Crystal, Symmetry, Case, Theory, Remark, Result
BaNb2O4, Pbcm, "Cl on O's site, site 4d at 0.48 0.65 0.25", DFT-HSE06, -, (0/+) thermodynamic transition level above the valence band edge 0.58 eV; (0/+) thermodynamic transition level below the conduction band edge 0.88 eV; (−/0) thermodynamic transition level above the valence band edge 0.66 eV; (−/0) thermodynamic transition level below the conduction band edge 0.80 eV
alpha-quartz-type GaAsO4, P3121, interstitial As, r2SCAN with HSE06 band edges, further charges may be stable, (2+/3+) thermodynamic transition level above the valence band edge 2.79 eV; (2+/3+) thermodynamic transition level below the conduction band edge 2.62 eV; (+/2+) thermodynamic transition level above the valence band edge 3.25 eV; (+/2+) thermodynamic transition level below the conduction band edge 2.16 eV; (0/+) thermodynamic transition level above the valence band edge 5.25 eV; (0/+) thermodynamic transition level below the conduction band edge 0.16 eV
As2Te2Se, R-3m, Se vacancy, r2SCAN+rVV10 with HSE06 band edges, further charges may be stable, (0/2+) thermodynamic transition level above the valence band edge 0.55 eV; (0/2+) thermodynamic transition level below the conduction band edge 0.27 eV
CsSb(PO4)2, "P-3, trigonal", point defect V_Cs, r2SCAN with HSE06 band edges, further charges may be stable, (−/0) thermodynamic transition level above the valence band edge 1.77 eV; (−/0) thermodynamic transition level below the conduction band edge 3.47 eV